Compound & Space group & Functional & Density of states at the Fermi energy [per eV per atom] \\
\hline
ScMgHfZr$_3$ & P2$_1$/m & r²SCAN & 0.80 \\
YNiAl$_5$ & P4/mmm & r²SCAN & 0.29 \\
YRh$_2$Al$_5$ & Immm & r²SCAN & 0.45 \\
Rh$_2$AgZn$_3$ & P4/mmm & r²SCAN & 0.24 \\
Mn$_2$Pd$_4$GaSn & R$\bar{3}$m & r²SCAN & 0.34 \\
Zn$_{3}$Cu$_{2}$Ce & #191 & r²SCAN & 0.65 \\
La$_5$AuZn$_4$ & P4/mmm & r²SCAN & 0.89 \\
ErNiGe$_2$ & Immm & r²SCAN & 0.35 \\